First-principles data

With hybrid DFT (HSE06), we obtain for NbZnCu4 intermetallic in #216 a unit cell volume (Z = 4) of 319.8 Å³.
Calculations on ordered Hf0.5Zr0.5Se1.5Te0.5 in #156 with r2SCAN+rVV10 yield a unit-cell volume of 160.6 Å³, a number of atoms in the cell of 6 and a volume per atom of 26.76 Å³.
Calculations on B2 BePd in Pm-3m with DFT (PBEsol) yield a volume of the conventional unit cell of 21.89 Å³ and a number of atoms in the cell of 2.
With rigid-ion Morse (force field), we obtain for the magnesium zinc oxide MgZn2O3 in #36 a unit cell volume of 282.6 Å³ and a number of formula units Z of 4.
With r2SCAN+U, we obtain for Rb2KCrOF5 in Fmm2 a cell volume (40 atoms) of 676.4 Å³.
Calculations on the beryllium manganese oxide BeMnO2 in #122 with DFT (r2SCAN) yield a volume of the unit cell of 149.0 Å³ and a number of formula units Z of 4.
Calculations on the potassium lithium niobium oxide KLi2NbO4 in #185 with r2SCANh yield a unit cell volume (Z = 6) of 692.2 Å³ and a volume per atom of 14.42 Å³.
With DFT (PBEsol), we obtain for In2GeSiO7 in #8 a unit cell volume (Z = 2) of 274.5 Å³ and a volume per atom of 12.48 Å³.
With vdW-DF-cx, we obtain for Hg2ZnSe2Te in #119 a unit cell volume (12 atoms) of 339.0 Å³.
Calculations on the barium palladium bismuth antimonide BaPd2BiSb in #11 with r2SCAN+rVV10 yield a volume of the unit cell (Z = 2) of 250.3 Å³.
Calculations on Ti3Ag intermetallic in #223 with DFT (r2SCAN) yield a unit cell volume of 133.8 Å³, a number of formula units Z of 2 and a volume per atom of 16.73 Å³.
With r2SCAN+U, we obtain for the potassium scandium plutonium bromide KScPuBr6 in #163 a cell volume V (18 atoms) of 655.2 Å³.
Calculations on VCrRu2 intermetallic in #123 with SevenNet-l3i5 (machine-learned potential) yield a cell volume of 53.97 Å³ and a number of formula units Z of 1.
With DFT (PBE), we obtain for spinel Ni2GeO4 a conventional cell volume of 575.0 Å³, a number of formula units Z of 8 and a volume per atom of 10.27 Å³.
Calculations on BaSeO3 in #11 with DFT (PBEsol) yield a unit cell volume of 170.3 Å³ and a number of atoms in the cell of 10.
Calculations on Er2Pd3Al9 intermetallic in #63 with DFT (r2SCAN) yield a volume of the conventional unit cell of 937.4 Å³ and a number of formula units Z of 4.
With DFT-LDA, we obtain for TiGa intermetallic in #129 a unit cell volume (Z = 2) of 62.12 Å³.
Calculations on Hg3S2Se in #8 with PET-OMAD-S (machine-learned potential) yield a unit cell volume (24 atoms) of 634.7 Å³.
With HISS, we obtain for the cesium gallium fluoride Cs2GaF5 in #123 a unit cell volume (Z = 1) of 173.7 Å³ and a volume per atom of 21.71 Å³.
With MACE-MPA-0 (machine-learned potential), we obtain for TiSiO4 in P321 a cell volume V of 228.4 Å³ and a number of atoms in the cell of 12.
Calculations on Ba4SbAs in P4/mmm with hybrid DFT (HSE06) yield a unit cell volume of 259.1 Å³, a number of formula units Z of 1 and a volume per atom of 43.18 Å³.
Calculations on ordered CsSnCl1.5Br1.5 in #115 with DFT (PBE) yield a cell volume (10 atoms) of 381.7 Å³.
Calculations on P2O5 in #4 with r2SCAN+rVV10 yield a cell volume V of 188.2 Å³ and a number of atoms in the cell of 14.
With rSCAN, we obtain for ordered Nb0.5Ta0.5 in #221 a unit cell volume (2 atoms) of 36.25 Å³ and a volume per atom of 18.13 Å³.